Calculated properties

Task: estimate the r2SCAN result for NbTiO4 (space group I-4m2, no. 119).
Answer: unit cell volume 148.4 Å³ and number of atoms in the cell 12

Q: What does SevenNet-l3i5+D3(BJ) (machine-learned potential) give for HfSc2GeO7 (space group Cmc21, no. 36)?
A: The unit cell volume (Z = 4) is 520.7 Å³ and the volume per atom is 11.83 Å³.

Q: What does SevenNet-0 (machine-learned potential) give for WMn2Al (space group Fm-3m)?
A: The unit cell volume is 206.0 Å³ and the number of formula units Z is 4.

Task: estimate the r2SCAN result for Ni3Pr3Sb4 (space group I-43d, no. 220).
Answer: unit cell volume (Z = 4) 911.2 Å³ and volume per atom 22.78 Å³